the study of a defect in HSE06 (with r2SCAN's lattice and size correction) gives the point defect V_O in SrLaZnSbO₆ [Pc] a defect's donor level by HSE06, below the conduction-band bottom of 1.75 eV and a distance of the anion vacancy's deepest level from a band edge, by HSE06 of 1.75 eV. the study of a defect in HSE06 (with r2SCAN's lattice and size correction) gives interstitial H in Tm2Be2O5 [P-1] (remark: 4f levels left out) a defect's donor level by HSE06, below the conduction-band bottom of 1.85 eV, a defect's acceptor level by HSE06, above the valence-band top of 3.83 eV, a defect's deepest level by HSE06, from the nearer band edge of 1.85 eV and a formation energy of interstitial H⁺ at the valence-band top, from H2 gas, by HSE06 of -2.55 eV.